Computed values

When ZrTaV₂Ge₂ [P4mm] is calculated with r2SCAN, the conventional cell volume is 96.06 Å³ and the number of atoms in the cell is 6. When AuTlI₃Br [Cc] is calculated with r2SCAN+rVV10, the volume of the conventional unit cell (Z = 4) is 903.6 Å³ and the volume per atom is 37.65 Å³. We ran r2SCAN on Mn₃Co [P4/mmm] and found that its cell volume V is 51.68 Å³ and its number of atoms in the cell is 4. We ran r2SCAN+rVV10 on ZnBeP2Se6 [R3] and found that its volume of the conventional unit cell (hexagonal axes) is 654.6 Å³, its number of atoms in the cell is 30 and its volume per atom is 21.82 Å³. When SrCa₃SiGe [Pm] is calculated with PBEsol, the cell volume is 338.7 Å³ and the number of formula units Z is 2. We ran r2SCAN on Hf5NiSb3 [P63/mcm] and found that its unit cell volume is 359.3 Å³, its number of formula units Z is 2 and its volume per atom is 19.96 Å³. We ran PBE on AlB2-type TaB2 [P6/mmm] and found that its unit cell volume is 27.41 Å³ and its number of formula units Z is 1. When Cs2HfO3 [Cmcm] is calculated with PBEsol, the volume of the conventional unit cell is 500.6 Å³ and the number of atoms in the cell is 24. We ran PET-OMAD-S (machine-learned potential) on In4AlAs2P3 [Imm2] and found that its conventional cell volume is 507.7 Å³ and its number of atoms in the cell is 20. When Co₂InGe₂ [P3̄m1] is calculated with vdW-DF-cx, the cell volume V is 75.01 Å³ and the number of formula units Z is 1. We ran WC on zinc-blende ZnS and found that its volume of the conventional unit cell is 156.8 Å³ and its number of atoms in the cell is 8. When TiWO5 [Cmcm] is calculated with r2SCAN, the volume of the unit cell (Z = 4) is 357.8 Å³.